MgMnO₂ (Fd3̄m, #227) was studied in r2SCAN+U, where its total magnetic moment equals 0.00 μB per formula unit. FePd₂Pt₅ (P4/mmm, #123) was studied in DFT-r2SCAN, where its magnetic moment per formula unit equals 5.73 μB. Na₅Al₃₂Ge₄ (P4mm, #99) was studied in r2SCAN+rVV10 (remark: the magnetic order is undecided), where its total magnetic moment equals 0.71 μB per formula unit. CeNiGa (P6̄2m, #189) was studied in DFT-r2SCAN, where its magnetic moment equals 0.00 μB/formula unit. Within DFT-r2SCAN, MgZnTiO₄ (P4₃22, #95) is found to have a net magnetic moment of 0.00 μB per formula unit. YCo5 (P6/mmm) was studied in WC, where its magnetic moment equals 6.94 μB/formula unit. Within r2SCAN+rVV10, Ga₇AlSb₈ (F4̄3m, #216) is found to have a net moment of 0.00 μB/formula unit. MgHg₃S₄ (P4̄3m, #215) was studied in r2SCAN+rVV10, where its net moment equals 0.00 μB per formula unit. Within r2SCAN+U, Ti₃Ru₂Ir₃Si₂O₂₀ (Cmm2, #35) (remark: the magnetic order is undecided) is found to have a magnetic moment of 1.26 μB/formula unit. Hf₂VSnSe₈ (P3̄m1, #164) was studied in vdW-DF-cx (remark: another spin order may be lower), where its magnetic moment per formula unit equals 1.13 μB. Mo₂V₂S₇Te (P3m1, #156) was studied in DFT (LDA) (remark: another spin order may be lower), where its total spin moment equals 0.72 μB/formula unit. Y₃Mg₂AlSi₂O₁₂ garnet (I4₁/acd, #142) was studied in DFT-r2SCAN, where its net moment per formula unit equals 0.00 μB. LiAgCl₂ (P4/mmm, #123) was studied in DFT-r2SCAN, where its net moment equals 0.00 μB/formula unit. AuI₂ (C2/m, #12) was studied in r2SCAN+rVV10, where its total spin moment per formula unit equals 0.00 μB. Within r2SCAN+rVV10, Tl₃S₄ (R3̄m, #166) is found to have a net magnetic moment of 0.00 μB/formula unit. Within r2SCAN+rVV10, RbBeP (P63/mmc) is found to have a magnetic moment per formula unit of 0.00 μB.